At the r2SCAN with HSE06 band edges level, Ca vacancy in Ca2AgBiS4 (Fmm2) (in the growth that favours it most) (remark: further charges may be stable) shows a formation energy (EF = Eg/2) of 0.18 eV.
According to r2SCAN+rVV10 with HSE06 band edges, the Mo0.25W0.75S2/PtSeTe vdW heterojunction has a CBM of Mo0.25W0.75S2 relative to PtSeTe of -0.148 eV.
At the r2SCAN with spin–orbit coupling level, p-type carriers in SrGeO3 (strontium germanate) (C2/c) shows a Seebeck coefficient α for a doping density of 1e+18/cm³ at 300 K of 702 μV/K, a Seebeck coefficient α for a doping density of 1e+19/cm³ at 300 K of 505 μV/K, a Seebeck coefficient α for a doping density of 1e+20/cm³ at 300 K of 311 μV/K and a Seebeck coefficient α for a doping density of 1e+21/cm³ at 300 K of 139 μV/K.
At the HSE06 level, PdIrO4 (I41md) shows a max. abs. magnetic moment per Ir atom (within atomic spheres) of 0.40 μ_B and a max. abs. magnetic moment per O atom (within atomic spheres) of 0.11 μ_B.
According to SevenNet-0 (machine-learned potential), BaTa4C6 (P4/mmm) has a mean atomic volume of 14.9 Å³/atom.
At the r2SCAN+rVV10 level, Ba5ScS6 (C2/m) shows an EFG Vzz (Sc) of -0.28 ×10²¹ V/m², an electric field gradient asymmetry η at the scandium nucleus of 0.93, a magnitude of CQ(Sc) of 1.51 MHz and a highest NQR transition frequency for Sc of 0.293 MHz.
At the r2SCAN+U+rVV10 level, WOCl3 (P42/mnm) shows an EFG Vzz (W) of -27.1 ×10²¹ V/m², an electric field gradient asymmetry η at the tungsten nucleus of 0.02, an EFG Vzz (O) of 2.16 ×10²¹ V/m², an electric field gradient asymmetry η at the oxygen nucleus of 0.35, a magnitude of CQ(O) of 1.34 MHz and a highest NQR transition frequency for O of 0.393 MHz.
According to r2SCAN with HSE06 band edges, interstitial Sc in Sc2Se2S (C2/m) (remark: further charges may be stable) has a transition level ε(3+/2+) measured from the VBM of 1.40 eV and a transition level ε(3+/2+) measured down from the CBM of 0.13 eV.
At the r2SCAN+rVV10 level, a-Hf–Ti–Zr–Sc–O (16.7 at.% Hf, 7.8 at.% Ti, 5.4 at.% Zr, 4.1 at.% Sc and 66 at.% O) (remark: a learned potential made the glass; this method failed its lab check; its conductivities tend to be low) shows an Allen–Feldman thermal conductivity κAF at T = 600 K of 1.07 W/mK.
According to r2SCAN with HSE06 band edges, N substituting for O in Sr3SbBO3 (P63/mmc) (remark: further charges may be stable) has an emission FWHM at 300 K for electron capture in charge state 0 of 0.55 eV.
At the r2SCAN+rVV10 with HSE06 band edges level, silver(100) (Fm-3m) deposited on ruthenium ditelluride (100) (Pa-3) (remark: this method failed a lab check: a barrier's change between two metals on one substrate) shows a Schottky barrier Φn of -0.336 eV and a Schottky barrier Φp of 1.04 eV.
At the r²SCAN level, CaAu2Zn6 (P4/mmm) shows a L* value of 86, a CIELAB a* (+ red, − green) of 11, a CIE b* of -4 and a chroma C* of 12.
According to r2SCAN+rVV10, a-Sn–Zn–O (24.2 at.% Sn, 13.6 at.% Zn and 62.1 at.% O) (remark: a learned potential made the glass) has a density ρ of 6.34 g cm⁻³.
At the r2SCAN+rVV10 with HSE06 band edges level, Li substituting for Zn in AgZnInTe3 (Cm) (in the growth environment that most promotes this defect) shows a formation energy (EF = Eg/2) of -0.03 eV.
According to r2SCAN+rVV10, Ba2Au2Sb (C2/m) has a plasma energy ħω_p of 1.82 eV, a root mean square (RMS) electron velocity on the Fermi surface of 3.24 ×10⁵ m/s, an interconnect figure of merit ρλ of 52.8 ×10⁻¹⁶ Ω m², an ωp,min of 1.15 eV, a maximum plasma frequency of 2.14 eV and a ρλ along the most favorable axis of 38.0 ×10⁻¹⁶ Ω m².
According to r2SCAN+rVV10, La2Se3 (Pnma) (at 300 K) has an a-axis lattice thermal conductivity of 2.1 W/mK, a κph ∥ b of 3.1 W/mK and a lattice thermal conductivity along [001] of 2.0 W/mK.